First-principles data

PBEsol run on MoTaC₂ (P6̄) finished: bulk resistivity at room temperature = 76.6 micro-ohm cm
r2SCAN run on TaHfCS (P6̄m2) finished: bulk resistivity at room temperature = 32.7 micro-ohm cm
r2SCAN run on Y3Ni6Al2 (Im-3m) finished: bulk resistivity at room temperature = 61.0 micro-ohm cm
r2SCAN run on Al₃AuLa (I4mm) finished: bulk resistivity at room temperature = 15.0 micro-ohm cm
PBEsol run on Zn₅CuPt₂ (I4/mmm) finished: bulk resistivity at room temperature = 9.7 micro-ohm cm
PBEsol run on Sn₂AgNi₂ (P3m1) finished: bulk resistivity at room temperature = 10.3 micro-ohm cm
r2SCAN run on TaNbMoP3 (Cm) finished: bulk resistivity at room temperature = 23.2 micro-ohm cm
r2SCAN run on PtYP (P6̄m2) finished: bulk resistivity at room temperature = 28.0 micro-ohm cm
r2SCAN run on AlZr₃O (Cmcm) finished: bulk resistivity at room temperature = 38.0 micro-ohm cm
r2SCAN run on Y2SiSe (P4/mmm), on the lattice of Sc2SiSe finished: bulk resistivity at room temperature = 12.2 micro-ohm cm
PBEsol run on Ta2Cu3IrAl2 (P4mm) finished: bulk resistivity at room temperature = 21.6 micro-ohm cm
PBEsol run on ZnPd₂Pt (Pmmm) finished: bulk resistivity at room temperature = 12.8 micro-ohm cm
PBEsol run on CuIr₂La₂ (Immm) finished: bulk resistivity at room temperature = 38.8 micro-ohm cm
PBEsol run on GaZnIr₂ (Fm3̄m) finished: bulk resistivity at room temperature = 3.0 micro-ohm cm
r2SCAN run on CsNa8Br (R3m) finished: bulk resistivity at room temperature = 13.1 micro-ohm cm
PBEsol run on RuIrW₂ (P4/mmm) finished: bulk resistivity at room temperature = 11.1 micro-ohm cm
r2SCAN run on ZnAgSr₂ (Fm3̄m) finished: bulk resistivity at room temperature = 22.5 micro-ohm cm
PBEsol run on Ni4GaAl3 (P4/mmm) finished: bulk resistivity at room temperature = 7.0 micro-ohm cm
r2SCAN run on ReCa₂C₂ (Pnma) finished: bulk resistivity at room temperature = 50.1 micro-ohm cm
PBEsol run on Al₂GaTi (I4/mmm), keeping the ZrGaAl₂ lattice finished: bulk resistivity at room temperature = 13.8 micro-ohm cm
r2SCAN run on AgTi (P-6m2) finished: bulk resistivity at room temperature = 69.8 micro-ohm cm
r2SCAN run on Zr₈C₅N₃ (R3̄m) finished: bulk resistivity at room temperature = 14.0 micro-ohm cm
r2SCAN run on GaIr₂BaAs (I4mm) finished: bulk resistivity at room temperature = 25.0 micro-ohm cm
r2SCAN run on InPdCa (Pnma) finished: bulk resistivity at room temperature = 19.0 micro-ohm cm
r2SCAN run on Zr8C4O3 (C2/m) finished: bulk resistivity at room temperature = 48.0 micro-ohm cm
r2SCAN run on AgZnZr (P4/nmm) finished: bulk resistivity at room temperature = 34.6 micro-ohm cm
PBEsol run on BaMg2Au (R3m) finished: bulk resistivity at room temperature = 31.4 micro-ohm cm
r2SCAN run on NiYGe₃ (Cmmm) finished: bulk resistivity at room temperature = 28.0 micro-ohm cm
r2SCAN run on LaCuGa3 (I4mm) finished: bulk resistivity at room temperature = 20.0 micro-ohm cm
r2SCAN run on InPd₂Y₂ (P4/mbm) finished: bulk resistivity at room temperature = 38.0 micro-ohm cm
PBEsol run on Ga₂Co₃Ta (P3̄m1) finished: bulk resistivity at room temperature = 58.0 micro-ohm cm
r2SCAN run on La2Ni4GeP3 (P-4m2) finished: bulk resistivity at room temperature = 46.0 micro-ohm cm